Computed values

According to r2SCAN, Hf5Ge3B (No. 193) has an electric field gradient V_zz at Ge of 7.25 ×10²¹ V/m², a η of the EFG at Ge of 0.95, a magnitude of the Ge quadrupole coupling constant of 34.4 MHz, a highest Ge NQR frequency of 5.28 MHz, an electric field gradient V_zz at B of 0.73 ×10²¹ V/m² and a η of the EFG at B of 0.00. At the r2SCAN+rVV10 level, Ba2AgAuSb2 (P-6m2) shows an electric field gradient V_zz at Ba of -1.07 ×10²¹ V/m², a η of the EFG at Ba of 0.00, a magnitude of the Ba quadrupole coupling constant of 6.13 MHz, a highest Ba NQR frequency of 3.07 MHz, an electric field gradient V_zz at Ag of 19.2 ×10²¹ V/m² and a η of the EFG at Ag of 0.00. According to r2SCAN, EuCuSeF (No. 129) has an electric field gradient V_zz at Eu of 2.08 ×10²¹ V/m², a η of the EFG at Eu of 0.00, a magnitude of the Eu quadrupole coupling constant of 45.3 MHz, a highest Eu NQR frequency of 13.6 MHz, an electric field gradient V_zz at Cu of -0.106 ×10²¹ V/m² and a η of the EFG at Cu of 0.00. According to r2SCAN+rVV10, C13H7F4N (No. 7) has an electric field gradient V_zz at N of -9.61 ×10²¹ V/m², a η of the EFG at N of 0.12, a magnitude of the N quadrupole coupling constant of 4.75 MHz and a highest N NQR frequency of 3.71 MHz. At the r2SCAN level, Li4CrU3S8 (C2/m) shows an electric field gradient V_zz at Cr of -3.09 ×10²¹ V/m², a η of the EFG at Cr of 0.01, a magnitude of the Cr quadrupole coupling constant of 11.2 MHz and a highest Cr NQR frequency of 5.60 MHz. According to r2SCAN, PdInGa4 intermetallic (No. 140) has an electric field gradient V_zz at Pd of 1.81 ×10²¹ V/m², a η of the EFG at Pd of 0.00, a magnitude of the Pd quadrupole coupling constant of 29.0 MHz, a highest Pd NQR frequency of 8.69 MHz, an electric field gradient V_zz at In of -14.7 ×10²¹ V/m² and a η of the EFG at In of 0.00. According to r2SCAN+U, Fe2GeO5 (Cmcm) has an electric field gradient V_zz at Fe of 4.66 ×10²¹ V/m², a η of the EFG at Fe of 0.51, an electric field gradient V_zz at Ge of 5.98 ×10²¹ V/m², a η of the EFG at Ge of 0.35, a magnitude of the Ge quadrupole coupling constant of 28.3 MHz and a highest Ge NQR frequency of 4.67 MHz. According to r2SCAN+U+rVV10, the magnesium manganese chloride MgMnCl6 (No. 5) has an electric field gradient V_zz at Mg of 0.31 ×10²¹ V/m², a η of the EFG at Mg of 0.41, a magnitude of the Mg quadrupole coupling constant of 1.51 MHz, a highest Mg NQR frequency of 0.439 MHz, an electric field gradient V_zz at Mn of -0.47 ×10²¹ V/m² and a η of the EFG at Mn of 0.24. At the r2SCAN level, UPb (I41/amd) shows an electric field gradient V_zz at Pb of 47.0 ×10²¹ V/m² and a η of the EFG at Pb of 0.04. At the r2SCAN level, the potassium sodium titanium fluoride K3Na2TiF9 (No. 164) shows an electric field gradient V_zz at Na of -0.009 ×10²¹ V/m², a η of the EFG at Na of 0.00, a magnitude of the Na quadrupole coupling constant of 0.023 MHz, a highest Na NQR frequency of 0.011 MHz, an electric field gradient V_zz at Ti of 0.048 ×10²¹ V/m² and a η of the EFG at Ti of 0.00. At the r2SCAN level, the palladium silver silicide Pd2AgSi4 (No. 166) shows an electric field gradient V_zz at Pd of 3.39 ×10²¹ V/m², a η of the EFG at Pd of 0.00, a magnitude of the Pd quadrupole coupling constant of 54.2 MHz, a highest Pd NQR frequency of 16.2 MHz, an electric field gradient V_zz at Ag of -9.16 ×10²¹ V/m² and a η of the EFG at Ag of 0.00. At the r2SCAN+U level, the thallium lead plutonium oxide Tl2PbPu3O12 (No. 2) shows an electric field gradient V_zz at Tl of -8.60 ×10²¹ V/m², a η of the EFG at Tl of 0.56, an electric field gradient V_zz at Pb of -16.5 ×10²¹ V/m² and a η of the EFG at Pb of 0.26. At the r2SCAN level, the calcium platinum germanide Ca3Pt8Ge (No. 160) shows an electric field gradient V_zz at Ge of -9.63 ×10²¹ V/m², a η of the EFG at Ge of 0.00, a magnitude of the Ge quadrupole coupling constant of 45.7 MHz and a highest Ge NQR frequency of 7.61 MHz. According to r2SCAN, the cesium bismuth niobium oxide CsBiNb2O7 (No. 26) has an electric field gradient V_zz at Cs of -1.41 ×10²¹ V/m², a η of the EFG at Cs of 0.21, a magnitude of the Cs quadrupole coupling constant of 0.117 MHz, a highest Cs NQR frequency of 0.025 MHz, an electric field gradient V_zz at Bi of 35.4 ×10²¹ V/m² and a η of the EFG at Bi of 0.97. At the r2SCAN+rVV10 level, C15H13ClN2OS (No. 2) shows an electric field gradient V_zz at O of 16.2 ×10²¹ V/m², a η of the EFG at O of 0.41, a magnitude of the O quadrupole coupling constant of 10.0 MHz, a highest O NQR frequency of 2.91 MHz, an electric field gradient V_zz at S of 20.0 ×10²¹ V/m² and a η of the EFG at S of 0.67. At the r2SCAN+rVV10 level, BAsO3 (No. 2) shows an electric field gradient V_zz at B of 2.74 ×10²¹ V/m², a η of the EFG at B of 0.06, a magnitude of the B quadrupole coupling constant of 2.69 MHz, a highest B NQR frequency of 1.35 MHz, an electric field gradient V_zz at As of -28.6 ×10²¹ V/m² and a η of the EFG at As of 0.11.